Simulation summary

Task: estimate the PET-MAD-S 1.6 (machine-learned potential) result for Ge4 S1 Se1 Sn2 Te4 (Pm, no. 6).
Answer: unit-cell volume 334.5 Å³, number of atoms in the cell 12 and volume per atom 27.87 Å³

Q: What does r²SCAN give for Ag3Al (Fm-3m)?
A: The unit-cell volume (16 atoms) is 267.1 Å³ and the volume per atom is 16.69 Å³.

Task: estimate the GFN1-xTB (tight binding) result for Mo1 Nb1 S3 (P2_1/m, no. 11).
Answer: unit-cell volume (Z = 2) 171.6 Å³

Q: What does PET-OMAD-S (machine-learned potential) give for C1 Ge4 Sn1 (Cm, no. 8)?
A: The unit-cell volume is 241.2 Å³ and the number of atoms in the cell is 12.

Task: estimate the GFN1-xTB (tight binding) result for Ge3 Si5 (R3m, no. 160).
Answer: unit-cell volume (hexagonal axes) 548.1 Å³ and number of formula units Z 3

Q: What does r²SCAN give for RaGaAlO4 (P321)?
A: The unit-cell volume is 223.6 Å³ and the number of atoms in the cell is 14.

Q: What does GGA-PBEsol give for B4 Ta1 V3 (P-1, no. 2)?
A: The unit-cell volume (16 atoms) is 152.5 Å³ and the volume per atom is 9.533 Å³.

Task: estimate the r2SCAN+rVV10 result for magnesium telluride (R-3m, no. 166).
Answer: unit-cell volume (hexagonal axes, Z = 6) 397.4 Å³

Q: What does SevenNet-0 (machine-learned potential) give for MgIn2SeS3 (P1)?
A: The unit-cell volume (7 atoms) is 190.0 Å³.

Task: estimate the GGA-PBEsol result for CdMgSSe (Cm).
Answer: unit-cell volume 404.6 Å³ and number of formula units Z 4

Task: estimate the GGA-PBEsol result for C40 vanadium disilicide (P6_422, no. 181).
Answer: unit-cell volume (9 atoms) 112.1 Å³

Q: What does r²SCAN give for Te1 W3 (Pm-3n, no. 223)?
A: The unit-cell volume is 135.8 Å³ and the number of atoms in the cell is 8.

Task: estimate the GGA-PBEsol result for Al1 Zn3 (R-3m, no. 166).
Answer: unit-cell volume (hexagonal axes) 177.0 Å³, number of atoms in the cell 12 and volume per atom 14.75 Å³

Task: estimate the MACE-MPA-0 (machine-learned potential) result for Al1 Co1 Ru1 (Cmcm, no. 63).
Answer: unit-cell volume 155.5 Å³, number of atoms in the cell 12 and volume per atom 12.96 Å³

Task: estimate the r²SCAN result for Mg1 N1 Y3 (Pm-3m, no. 221).
Answer: unit-cell volume 116.2 Å³, number of atoms in the cell 5 and volume per atom 23.25 Å³

Q: What does r2SCAN+rVV10 give for Bi2 Pa1 Rb2 S6 (C2/m, no. 12)?
A: The unit-cell volume is 673.6 Å³ and the number of atoms in the cell is 22.